{"compound": "TaNbRu2Co4", "space_group": "Pmm2", "method": "r2SCAN", "cell volume V [Å³]": 101.7, "number of formula units Z": 1}
{"compound": "MgH4S2I2", "space_group": "Cmm2, No. 35", "method": "r²SCAN+rVV10", "cell volume V [Å³]": 374.4, "number of formula units Z": 2}
{"compound": "ZrTaNbVC4", "space_group": "R3m, No. 160", "method": "PBEsol", "cell volume V (hexagonal axes) [Å³]": 259.7, "number of atoms in the cell": 24}
{"compound": "LiAgGeO3", "space_group": "P212121, No. 19", "method": "r2SCAN", "cell volume V (Z = 4) [Å³]": 297.2}
{"compound": "W3MoSe8", "space_group": "P-6m2, No. 187", "method": "GFN1-xTB (tight binding)", "cell volume V [Å³]": 228.5, "number of formula units Z": 1, "volume per atom [Å³]": 19.04}
{"compound": "CoTi2O5", "space_group": "Cmcm, No. 63", "method": "r²SCAN+U", "cell volume V [Å³]": 367.4, "number of formula units Z": 4}
{"compound": "LaAg10Al2", "space_group": "Fmmm, No. 69", "method": "r2SCAN", "cell volume V [Å³]": 969.8, "number of formula units Z": 4}
{"compound": "CsKMnCl4Br2", "space_group": "I-4m2", "method": "r2SCAN", "cell volume V [Å³]": 528.8, "number of formula units Z": 2}
{"compound": "Ga2AsP", "space_group": "Cmmm", "method": "LDA", "cell volume V [Å³]": 357.4, "number of formula units Z": 4, "volume per atom [Å³]": 22.34}
{"compound": "VCo3Se4", "space_group": "P-43m, No. 215", "method": "rSCAN", "cell volume V [Å³]": 148.7, "number of formula units Z": 1, "volume per atom [Å³]": 18.59}
{"compound": "Li4Au3I13", "space_group": "P23, No. 195", "method": "PBE", "cell volume V (20 atoms) [Å³]": 1402}
{"compound": "Ba2BiTaO6", "space_group": "P4/mmm, No. 123", "method": "MACE-MPA-0 (machine-learned potential)", "cell volume V [Å³]": 163.6, "number of formula units Z": 1}
{"compound": "B20 CoSi", "method": "PBEsol", "cell volume V [Å³]": 84.32, "number of atoms in the cell": 8}
{"compound": "La3LuO6", "space_group": "R-3", "method": "PBE", "cell volume V (hexagonal axes, 60 atoms) [Å³]": 1036}
{"compound": "TlBa2TeO6", "space_group": "R-3", "method": "r2SCAN", "cell volume V (hexagonal axes) [Å³]": 948.6, "number of atoms in the cell": 60}
{"compound": "Fe3Co4As", "space_group": "Im-3m", "method": "r2SCAN", "cell volume V (Z = 2) [Å³]": 186.7}
{"compound": "Rb2PtH4", "space_group": "I4/mmm, No. 139", "method": "r2SCAN", "cell volume V (Z = 2) [Å³]": 291.7, "volume per atom [Å³]": 20.84}
{"compound": "Au5Tl", "space_group": "Cmmm, No. 65", "method": "HSE06", "cell volume V (Z = 2) [Å³]": 224.1}
{"compound": "Mg2CdN2", "space_group": "I4/mmm, No. 139", "method": "r²SCAN+rVV10", "cell volume V [Å³]": 127.7, "number of formula units Z": 2, "volume per atom [Å³]": 12.77}
{"compound": "Mg3ZnO4", "space_group": "Pm-3m", "method": "r2SCAN", "cell volume V [Å³]": 75.30, "number of formula units Z": 1, "volume per atom [Å³]": 9.413}
{"compound": "EuIn", "space_group": "Pm-3m, No. 221", "method": "r2SCAN", "cell volume V (2 atoms) [Å³]": 61.14, "volume per atom [Å³]": 30.57}
{"compound": "CrFe2As6", "space_group": "P2/m, No. 10", "method": "r2SCAN", "cell volume V [Å³]": 288.5, "number of formula units Z": 2, "volume per atom [Å³]": 16.03}
{"compound": "LaScZn4", "space_group": "P6/mmm, No. 191", "method": "PBEsol", "cell volume V [Å³]": 117.3, "number of atoms in the cell": 6}
{"compound": "Sc3Al2InN6", "space_group": "Cm, No. 8", "method": "r2SCAN", "cell volume V (Z = 2) [Å³]": 256.2, "volume per atom [Å³]": 10.68}
{"compound": "K2ZrGe2O7", "space_group": "C2/c, No. 15", "method": "r2SCAN", "cell volume V (Z = 4) [Å³]": 695.0}
{"compound": "MnCoRhSn", "space_group": "Pmmm, No. 47", "method": "OFR2", "cell volume V [Å³]": 56.80, "number of formula units Z": 1}
{"compound": "ScAl3N4", "space_group": "Pm, No. 6", "method": "PBEsol", "cell volume V [Å³]": 90.54, "number of atoms in the cell": 8}
{"compound": "K2GeH2", "space_group": "P-1", "method": "r2SCAN", "cell volume V (Z = 2) [Å³]": 302.2, "volume per atom [Å³]": 30.22}
{"compound": "Mg4STe3", "space_group": "Amm2", "method": "TM", "cell volume V [Å³]": 481.4, "number of formula units Z": 2}
{"compound": "fcc Ar", "method": "rVV10", "cell volume V [Å³]": 136.5, "number of atoms in the cell": 4}
{"compound": "TiNbMo6", "space_group": "Amm2", "method": "PET-OMAD-S (machine-learned potential)", "cell volume V [Å³]": 248.3, "number of formula units Z": 2}
{"compound": "TiCuIn", "space_group": "P63/mmc", "method": "HSE06", "cell volume V (Z = 2) [Å³]": 99.93, "volume per atom [Å³]": 16.65}